formula & space group & theory & width of hyperbolic range [eV] & mean interband ε2 from 800 to 2500 nm \\
\hline
InCoLa$_{6}$ & C2/m, monoclinic & r²SCAN & 0.00 & 50 \\
AlPt$_{3}$Ca$_{2}$Si$_{4}$ & P$\bar{4}$m2, tetragonal & r²SCAN & 0.00 & 30 \\
Zn$_{5}$Ag$_{4}$Nb & P4/mmm, tetragonal & r²SCAN & 0.00 & 38 \\
In$_{3}$Rh$_{3}$Mg & R$\bar{3}$m, rhombohedral & r²SCAN & 0.00 & 36 \\
AlZn$_{4}$Ag$_{3}$Ca$_{2}$ & P$\bar{4}$m2, tetragonal & r²SCAN & 0.00 & 43 \\
La2MgPd4Si3 & P-4m2 & r²SCAN & 0.00 & 36 \\
BiNi2Te3 & P-3m1 & r2SCAN+rVV10 & 0.00 & 43 \\
NbTa$_{2}$ & I4/mmm, tetragonal & r²SCAN & 0.00 & 10 \\
Pt$_{3}$Pd$_{4}$Hf & Immm, orthorhombic & r²SCAN & 0.00 & 49 \\
Rh$_{3}$ScY$_{2}$ & P4/mmm, tetragonal & r²SCAN & 0.00 & 34 \\
Pd$_{2}$ThY & Amm2, orthorhombic & r²SCAN & 0.00 & 34 \\
Mo$_{3}$Nb$_{3}$Ta$_{2}$ & Immm, orthorhombic & r²SCAN & 0.00 & 41 \\
Ba2Ag2Zn3 & C2/m & r²SCAN & 0.00 & 36 \\
Ni$_{3}$Li$_{5}$N$_{3}$ & P$\bar{6}$2m, hexagonal & r²SCAN & 0.84 & 3.1 \\
Rh5In2As & Pbam & r²SCAN & 0.00 & 45 \\
Rh2PdSn & P4/mmm & r²SCAN & 0.00 & 36 \\
Pt$_{5}$TiMg$_{4}$ & P4/mmm, tetragonal & r²SCAN & 0.00 & 44 \\
Ga$_{8}$NiZr$_{2}$ & P4/mmm, tetragonal & r²SCAN & 0.00 & 51 \\
Bi$_{2}$CuSr & I4/mmm, tetragonal & r2SCAN+rVV10 & 0.48 & 20 \\
Ga$_{3}$Au$_{4}$ScSr$_{2}$ & P$\bar{4}$m2, tetragonal & r²SCAN & 0.00 & 40 \\
CuRhZr$_{2}$ & Amm2, orthorhombic & r²SCAN & 0.00 & 49 \\
Fe7Zn & I4/mmm & r²SCAN & 0.00 & 42 \\
Ni$_{9}$Mg$_{3}$C$_{2}$P & P$\bar{3}$m1, trigonal & r²SCAN & 0.00 & 37 \\
PtFe$_{3}$Hf$_{2}$ & P6$_{3}$/mmc, hexagonal & r²SCAN & 0.00 & 53 \\
GaNi$_{9}$As$_{2}$ & P4/mmm, tetragonal & r²SCAN & 0.00 & 52 \\
Al$_{9}$La$_{2}$Ca & R$\bar{3}$m, rhombohedral & r²SCAN & 0.00 & 63 \\
InMgSc & P$\bar{6}$2m, hexagonal & r²SCAN & 0.00 & 40 \\
In$_{12}$ScSr$_{3}$ & P4/mmm, tetragonal & r²SCAN & 0.00 & 58 \\
CuGe$_{2}$SiP$_{4}$ & I$\bar{4}$2m, tetragonal & r²SCAN & 0.00 & 9.3 \\
Al$_{2}$CaGe$_{2}$ & P6$_{3}$/mmc, hexagonal & r²SCAN & 0.00 & 2.0 \\
ZnRhNb$_{14}$ & Cmmm, orthorhombic & r²SCAN & 0.00 & 66 \\
Sn & I4/m & r²SCAN & 0.00 & 81 \\